Task: estimate the HSE result for monoclinic ZnAl2GeN4 (space group Pm, no. 6).
Answer: mean distance from the Ge site to its 4 nearest neighbours 1.870 Å